HSE gives AgBiTe2 in R-3m a volume of the conventional unit cell (hexagonal axes, Z = 3) of 353.5 Å³.
GGA-PBE gives LaGeSi in No. 119 a volume of the conventional unit cell (12 atoms) of 276.8 Å³.
r2SCAN+rVV10 predicts that K2Sr2N in No. 166 has a volume of the conventional unit cell (hexagonal axes, Z = 3) of 616.4 Å³.
r²SCAN gives LiMg14Zr in No. 38 a volume of the conventional unit cell (Z = 2) of 715.0 Å³.
GGA-PBEsol gives Cu8AgPd5In6Sn4 in No. 6 a volume of the conventional unit cell (Z = 1) of 446.1 Å³.
SCAN predicts that α-AgGaO2 in R-3m has a volume of the conventional unit cell (hexagonal axes, Z = 3) of 143.3 Å³.
HSE gives ordered Mo0.5W1.5N in No. 25 a volume of the conventional unit cell of 71.23 Å³, a number of atoms in the cell of 6 and a volume per atom of 11.87 Å³.
r2SCAN+rVV10 gives BaAl in P63/mmc a volume of the conventional unit cell of 334.6 Å³, a number of formula units Z of 4 and a volume per atom of 41.82 Å³.